Computed values

| crystal | space group | method | g(E_F) [per eV per atom] |
|---|---|---|---|
| orthorhombic LaMnSb₃ | No. 57 | r2SCAN+rVV10 | 0.33 |
| Co6Sn4B | P63/mmc | r2SCAN | 0.37 |
| orthorhombic Mg₅HfPd₆ | No. 71 | r2SCAN | 0.42 |
| hexagonal HfCr₃Ge₂ | No. 194 | r2SCAN | 0.41 |
| orthorhombic Ca₅ScZn₆ | No. 65 | r2SCAN | 0.59 |
| tetragonal Ca₂NiPt₃Ga₄ | No. 115 | r2SCAN | 0.45 |
| tetragonal ordered Zr₂Sn₀.₅Si₀.₅ | No. 124 | r2SCAN | 0.45 |
| orthorhombic Sc₂Zn₂Ga | No. 65 | r2SCAN | 0.70 |
| hexagonal Zr₃Cu₄Si₂ | No. 189 | r2SCAN | 0.37 |
| orthorhombic CePaTe₄ | No. 44 | r2SCAN+rVV10 | 0.24 |
| YRhBN | P4/nmm | r2SCAN | 0.27 |
| monoclinic Sc₃PdSi₃ | No. 12 | r2SCAN | 0.40 |
| monoclinic Rb₃PtP₂ | No. 15 | r2SCAN+rVV10 | 0.13 |
| tetragonal Sc₄AgIn₃ | No. 123 | r2SCAN | 0.61 |
| triclinic Ti₅Ta₄W₂ | No. 2 | r2SCAN | 1.22 |
| rhombohedral K₃PbPu₃S₈ | No. 166 | r2SCAN+rVV10 | 0.78 |